| Formula | Symmetry | Theory | Result |
|---|---|---|---|
| trigonal rubidium potassium zinc phosphide (RbKZn2P2) | P-3m1 | hybrid DFT (HSE06) | volume of the conventional unit cell 153.9 Å³; number of formula units Z 1; volume per atom 25.64 Å³ |
| orthorhombic calcium manganese oxide (Ca3Mn2O5) | Immm | PET-OMat-S (machine-learned potential) | cell volume V 258.0 Å³; number of atoms in the cell 20 |
| IrNi | R-3m | DFT (PBEsol) | unit cell volume (hexagonal axes) 74.71 Å³; number of atoms in the cell 6 |
| Sc3OsC4 | Immm | DFT (r2SCAN) | volume of the unit cell 184.3 Å³; number of formula units Z 2 |
| CaSbS2F | P4/nmm | optB86b-vdW | volume of the conventional unit cell (Z = 2) 203.3 Å³; volume per atom 20.33 Å³ |
| MgIr2CoC | P4/mmm | SevenNet-l3i5 (machine-learned potential) | cell volume V (5 atoms) 63.80 Å³ |
| monoclinic copper chromium fluoride (CuCrF6) | P2/c | r²SCAN+U | cell volume V (Z = 2) 178.2 Å³; volume per atom 11.14 Å³ |
| InTi2C MAX phase | - | PET-MAD-S 1.6 (machine-learned potential) | cell volume (8 atoms) 120.1 Å³; volume per atom 15.01 Å³ |
| Ti2V3N5 | C2/m | DFT (r2SCAN) | unit-cell volume 184.2 Å³; number of formula units Z 2; volume per atom 9.210 Å³ |
| rhombohedral Ge9Si | R3m | DFT (PBE) | cell volume (hexagonal axes) 708.8 Å³; number of formula units Z 3 |
| orthorhombic Ir2Sr2Si5Ge | Amm2 | PET-MAD-S 1.6 (machine-learned potential) | unit cell volume 372.1 Å³; number of formula units Z 2; volume per atom 18.61 Å³ |
| triclinic Zn2Mg3S4Te | P1 | SevenNet-l3i5 (machine-learned potential) | cell volume V 237.2 Å³; number of atoms in the cell 10; volume per atom 23.72 Å³ |
| triclinic GaAlBeTe3Se | P1 | B3LYP+SOC | volume of the unit cell (7 atoms) 201.7 Å³ |
| cubic strontium indium nitride (Sr6In2N) | Fm-3m | DFT (r2SCAN) | conventional cell volume 1242 Å³; number of atoms in the cell 36 |
| low cristobalite (SiO2) | - | rigid-ion Morse (force field) | conventional cell volume (Z = 4) 159.4 Å³; volume per atom 13.28 Å³ |
| YSc5N6 | P-3m1 | BEEF-vdW | volume of the unit cell 145.0 Å³; number of formula units Z 1; volume per atom 12.09 Å³ |
| triclinic SbAt3Br2Cl6 | P-1 | r²SCAN+rVV10 | unit-cell volume (12 atoms) 405.6 Å³ |
| trigonal scandium yttrium aluminum nitride (Sc3YAl2N6) | P-3m1 | PET-OMAD-S (machine-learned potential) | conventional cell volume (12 atoms) 128.4 Å³ |
| V2Pt3 | Immm | DFT (r2SCAN) | unit cell volume (Z = 2) 143.3 Å³; volume per atom 14.33 Å³ |
| rock-salt LiCl | - | BEEF-vdW | unit cell volume (Z = 4) 136.5 Å³ |
| tetragonal manganese aluminum telluride (MnAl2Te4) | I-42m | hybrid DFT (HSE06) | volume of the unit cell 449.4 Å³; number of formula units Z 2 |
| monoclinic ZnMnSr2O2Se2 | Cm | hybrid DFT (HSE06) | conventional cell volume 339.8 Å³; number of atoms in the cell 16 |
| tetragonal radium lead fluoride (RaPb2F6) | I4/mmm | hybrid DFT (HSE06) | unit cell volume (18 atoms) 340.4 Å³ |
| 3C-SiC | F-43m | DFT (r2SCAN) | cell volume V (Z = 4) 82.67 Å³ |
| cubic platinum aluminum germanide (PtAlGe) | F-43m | PET-OMAD-S (machine-learned potential) | unit-cell volume 206.5 Å³; number of formula units Z 4 |
| tetragonal Rh-Pt-Pb compound RhPtPb4 | I422 | DFT (PBE) | unit cell volume (Z = 2) 284.5 Å³ |
| orthorhombic AlGa3AsSb3 | Pmm2 | DFT (PBEsol) | unit cell volume (8 atoms) 216.5 Å³; volume per atom 27.06 Å³ |
| ScCu2 | I4/mmm | DFT (PBE) | unit cell volume 91.90 Å³; number of formula units Z 2 |
| tetragonal FeCs2GeTe4 | I-42m | PET-OMat-S (machine-learned potential) | volume of the unit cell (16 atoms) 632.1 Å³ |
| wolframite-type TaScO4 | - | DFT (PBEsol) | unit cell volume 138.6 Å³; number of formula units Z 2 |
| triclinic Pb3Te2Br2 | P-1 | DFT (r2SCAN) | unit cell volume 268.2 Å³; number of formula units Z 1; volume per atom 38.31 Å³ |
| NaNSiO | R3m | revPBE | volume of the unit cell (hexagonal axes) 226.8 Å³; number of formula units Z 3 |